First-principles data

According to r2SCAN, RbCaP3O9 (P-6c2, No. 188) has a mean Bader charge on rubidium atoms of 0.91 e, a mean Bader charge on calcium atoms of 1.69 e, a mean Bader charge on phosphorus atoms of 3.88 e and a mean Bader charge on oxygen atoms of -1.58 e. At the r2SCAN level, ThNiAl (P-62m) shows a mean Bader charge on thorium atoms of 1.36 e, a mean Bader charge on nickel atoms of -1.77 e and a mean Bader charge on aluminum atoms of 0.41 e. At the r2SCAN level, LaGe2 (lanthanum digermanide) (Cmmm, No. 65) shows a mean Bader charge on lanthanum atoms of 1.47 e and a mean Bader charge on germanium atoms of -0.73 e. At the r2SCAN+rVV10 level, Sn3Sb (P4/mmm) shows a mean Bader charge on tin atoms of 0.12 e and a mean Bader charge on antimony atoms of -0.35 e.